Simulation summary

GeMgZn (space group P4/nmm) | r2SCAN+rVV10 | magnetic moment 0.00 μB per formula unit
Al₃InP₄ (space group I-42m) | hybrid DFT (HSE06) | magnetic moment 0.00 μB per formula unit
HO₂Sc (space group Pnma) | r2SCAN+rVV10 | magnetic moment 0.00 μB per formula unit
B3C3N2 (space group P-6m2) | DFT (r2SCAN) | magnetic moment 0.00 μB per formula unit
Ba₂O₆TeZn (space group Fm-3m) | r2SCAN+rVV10 | magnetic moment 0.00 μB per formula unit
Rh3Ge2Si (space group P1) | DFT (r2SCAN) | magnetic moment 0.00 μB per formula unit
K2NaTlO3 (space group P21/c) | DFT (r2SCAN) | magnetic moment 0.00 μB per formula unit
Ge₂Ir₂Y (space group I4/mmm) | DFT (r2SCAN) | magnetic moment 0.00 μB per formula unit
KNaCl2 (space group I41/amd) | r2SCAN+rVV10 | magnetic moment 0.00 μB per formula unit
AcK₄O₁₂Pu₃ (space group C2/m) | r2SCAN+U | magnetic moment 7.0 μB per formula unit
Pd₂RhSi₃Ti₃ (space group Amm2) | DFT (r2SCAN) | magnetic moment 0.32 μB per formula unit
CuOPmSe (space group P4/nmm) | DFT (r2SCAN) (remark: 4f moments left out) | magnetic moment 0.00 μB per formula unit